DFT results

Formula, Space group, Functional, Result
Bi₂GeN, "P6₃/mmc, hexagonal", DFT (r2SCAN), unit cell volume 171.4 Å³; number of atoms in the cell 8
dicalcium cuprate, "Immm, orthorhombic", SCAN, volume of the unit cell (Z = 2) 147.7 Å³
intermetallic Ir₂Ga, "P2/m, monoclinic", DFT (r2SCAN), unit cell volume 169.3 Å³; number of atoms in the cell 12; volume per atom 14.11 Å³
intermetallic CaTi₂Pb₂, "P4/nmm, tetragonal", PET-OMAD-S (machine-learned potential), volume of the unit cell 252.7 Å³; number of atoms in the cell 10
intermetallic HfTa₂, "P6₃/mmc, hexagonal", DFT (r2SCAN), unit-cell volume 236.4 Å³; number of formula units Z 4
potassium yttrium protactinium sulfide K₄Y₃PaS₈, "R3̄m, rhombohedral", r2SCAN+rVV10, unit cell volume (hexagonal axes) 1230 Å³; number of formula units Z 3
CsCl-type CsAu, Pm-3m, vdW-DF2, volume of the unit cell 88.22 Å³; number of formula units Z 1
iron monoaluminide, "Pnma, orthorhombic", DFT (PBEsol), cell volume 99.01 Å³; number of formula units Z 4
lithium strontium vanadate, "I4̄, tetragonal", DFT (r2SCAN), cell volume (14 atoms) 191.5 Å³
intermetallic Sc₂Pt₂Sn, "P3m1, trigonal", DFT (r2SCAN), cell volume (Z = 1) 100.1 Å³
Pb2ZnSe2Te, Immm, PET-OMat-S (machine-learned potential), volume of the conventional unit cell (Z = 2) 333.7 Å³; volume per atom 27.81 Å³
intermetallic Au₂Mg, "I4/mmm, tetragonal", PBEsol+D3(BJ), cell volume V (Z = 2) 99.62 Å³; volume per atom 16.60 Å³